DFT results

C10H18Al2N2O12 [C2] was studied in r²SCAN+rVV10, where its electron density of states mass equals 6.0 m_e, its effective density of conduction states at 300 K equals 3.6e+20 per cm³, its distance to the next conduction band equals 0.12 eV, its hole mass equals 9.3 m_e, its hole density of states mass equals 14 m_e and its effective density of valence states at 300 K equals 1.3e+21 per cm³.
LuVO3 perovskite was studied in r²SCAN+U, where its isochoric specific heat at 298 K equals 0.349 J/(g K).
Y6NiTe5 [C2/m] was studied in r²SCAN+rVV10, where its mean Bader charge (Y) equals 1.65 e, its mean Bader charge (Ni) equals -2.75 e and its mean Bader charge (Te) equals -1.43 e.
Within r2SCAN, Ca3Al2N4 [Pnna] is found to have a mean on site force constant (Ca) of 122 N/m, a mean on site force constant (Al) of 363 N/m and a mean on site force constant (N) of 217 N/m.
Within r2SCAN, Sc4C2Sb [Cmcm] is found to have a shear modulus of 69.1 GPa, a Young's modulus of 172 GPa, a Poisson ratio of 0.24, a density of 4.48 g/cm³, a hydrostatic bulk modulus of 111 GPa and a universal anisotropy index of 0.28.
Within r2SCAN, YCo3Ga2 [P6/mmm] is found to have a shear modulus of 59 GPa and a Young's modulus of 154 GPa.
Electrons in ZnPdF6 [R-3] was studied in r²SCAN + SOC, where its Seebeck coefficient at 600 K (doping 1e+18 per cm³) equals -828 μV/K, its Seebeck coefficient at 600 K (doping 1e+19 per cm³) equals -630 μV/K, its Seebeck coefficient at 600 K (doping 1e+20 per cm³) equals -432 μV/K and its Seebeck coefficient at 600 K (doping 1e+21 per cm³) equals -234 μV/K.
Within r2SCAN, V2Se [C2/m] is found to have a largest spin moment within a sphere of 1.61 μB.